1. orthorhombic Ti₄CN₃ (space group #65): MACE-MPA-0 (machine-learned potential) volume of the conventional unit cell 154.2 Å³, number of atoms in the cell 16
2. trigonal In₅GaP₅As (space group #156): r²SCAN+SOC volume of the conventional unit cell (Z = 1) 303.0 Å³